Simulation summary

GFN1-xTB (tight binding) gives orthorhombic B4P2AsSb [Amm2] a unit cell volume of 213.8 Å³ and a number of formula units Z of 2.

r²SCAN+rVV10 gives orthorhombic NaPtCu [Imma] a unit-cell volume of 192.2 Å³ and a number of atoms in the cell of 12.

r²SCAN gives orthorhombic Al2BAs3 [Imm2] a unit cell volume of 235.3 Å³ and a number of formula units Z of 2.

HSE06 predicts that Be2B2PN5 [C2] has a conventional cell volume of 137.6 Å³ and a number of formula units Z of 2.

r²SCAN+rVV10 gives NaFeBr4 [P212121] a unit cell volume (24 atoms) of 715.2 Å³ and a volume per atom of 29.80 Å³.

rVV10 gives β-O a cell volume (hexagonal axes) of 106.0 Å³ and a number of atoms in the cell of 6.

r²SCAN gives trigonal CuFe6Ga2Ge2Te6 [P-3m1] a cell volume V of 369.8 Å³ and a number of atoms in the cell of 17.

r²SCAN predicts that HfW3N4 [C2/m] has a unit-cell volume (Z = 2) of 168.3 Å³.

r²SCAN predicts that orthorhombic CaAu2Al [Pnma] has a unit cell volume (Z = 4) of 327.0 Å³.

LDA gives Co2SSe [P4mm] a unit cell volume of 62.49 Å³, a number of atoms in the cell of 4 and a volume per atom of 15.62 Å³.

HSE06+D3 gives Na2Ga2GeS6 [Fdd2] a cell volume of 1970 Å³ and a number of atoms in the cell of 88.

r²SCAN+D4 predicts that PbCl2-type ThS2 [Pnma] has a volume of the unit cell (12 atoms) of 268.8 Å³.

PBEsol predicts that orthorhombic Ba2TiSnO6 [Amm2] has a cell volume V of 268.8 Å³, a number of formula units Z of 2 and a volume per atom of 13.44 Å³.

r²SCAN gives Mg2MnAs2 [P-3m1] a volume of the unit cell of 103.7 Å³ and a number of formula units Z of 1.

MACE-MPA-0 (machine-learned potential) gives baddeleyite-type HfO2 a unit cell volume (Z = 4) of 141.0 Å³ and a volume per atom of 11.75 Å³.

PBEsol predicts that orthorhombic Co5Al2Ga4 [Imm2] has a unit cell volume of 267.0 Å³ and a number of formula units Z of 2.

SCAN+rVV10 gives wurtzite MnO [P63mc] (remark: not the ground state) a conventional cell volume (4 atoms) of 53.70 Å³ and a volume per atom of 13.43 Å³.

r²SCAN predicts that CrTiCoSi [F-43m] (remark: doubtful: the run may have ended in a false, metastable or unconverged electronic or spin state) has a unit cell volume of 207.5 Å³ and a number of formula units Z of 4.

LDA gives SrCN2 [C2/m] a unit-cell volume (8 atoms) of 130.0 Å³.

PBE gives orthorhombic IrCuGe2 [Pnnm] a volume of the unit cell of 131.1 Å³ and a number of formula units Z of 2.

SevenNet-0 (machine-learned potential) predicts that tetragonal ordered Ta0.5Nb0.5WRu2Co4 [I4mm] has a cell volume of 414.6 Å³ and a number of atoms in the cell of 32.

r²SCAN+rVV10 gives orthorhombic Li2MgH4 [Pbam] a volume of the conventional unit cell of 130.5 Å³ and a number of formula units Z of 2.

r²SCAN predicts that cubic Ga27SbAs26 [F-43m] has a unit cell volume (216 atoms) of 4959 Å³.

PBE gives InAlPSb [R3m] a unit cell volume (hexagonal axes, 12 atoms) of 338.6 Å³.